compound & space group & case & theory & surface IP [eV] & experiment \\
\hline
(010) BaSrLaBiO$_{6}$ surface & P$\bar{1}$ & top layer O, then O and O, from the bulk band edges & r2SCAN & 5.86 & - \\
(010) LiCaGaN$_{2}$ surface & P2$_{1}$/c & 6.9 Å film & PBEsol & 3.98 & - \\
(100) B1 cadmium monoxide surface & - & - & r2SCAN & 4.98 & - \\
(10$\bar{1}$0) wurtzite magnesium monoxide surface & P6$_{3}$mc & - & r2SCAN & 5.61 & MgO (Fm-3m): surface ionisation energy 6.7 eV (MIES) \\
(010) ordered MgGe$_{0.5}$Si$_{0.5}$O$_{3}$ surface & P2$_{1}$/c & 7.6 Å film & PBEsol+D3(BJ) & 6.23 & - \\
Y2TiVO6 & P21/c & (111) surface, ending in 3 O over O, from the bulk band edges & HSE06 & 4.38 & - \\
(110) BeGeSb$_{2}$ surface & I$\bar{4}$2d & 4.1 Å film & r2SCAN & 5.10 & - \\
(110) VRuAs surface & F$\bar{4}$3m & top layer VRuAs, then VRuAs, from the bulk band edges & r2SCAN & 4.39 & - \\